formula	symmetry	method	result
V₂FeGa	F4̄3m	DFT-r2SCAN	volume of the unit cell (16 atoms) 207.7 Å³; volume per atom 12.98 Å³
B2 FeCo	Pm-3m	DFT-PBEsol	cell volume (Z = 1) 21.95 Å³
t-Te	-	PBE+D3(BJ)	unit cell volume 96.04 Å³; number of atoms in the cell 3; volume per atom 32.01 Å³
ZrTe	P4/nmm	DFT-HSE06	conventional cell volume (Z = 2) 101.1 Å³